{"formula": "Co6Ni2AgAl6", "sg": "Fmmm, No. 69", "xc": "N12", "remark": "doubtful: it includes the strain energy of another functional's geometry", "formation energy [eV per atom]": -0.4}
{"formula": "Ba2NiPdO5", "sg": "Cmmm, No. 65", "xc": "r2SCAN+U", "formation energy [eV per atom]": -1.8}
{"formula": "Sr4CaSnS6", "sg": "C2/m, No. 12", "xc": "GGA-PBEsol", "formation energy [eV per atom]": -1.9}
{"formula": "MgAg2SnSe4", "sg": "I-42m, No. 121", "xc": "r²SCAN", "formation energy [eV per atom]": -0.6}